With r²SCAN+rVV10 with HSE06 band edges, we obtain for iodine at the selenium position in GaSe [C2/m, monoclinic] (lattice site 4i, frac. coords [0.04, 0, 0.33]) (remark: further charges may be stable) an emission linewidth at 300 K for hole capture by the -1 charge state of 0.37 eV.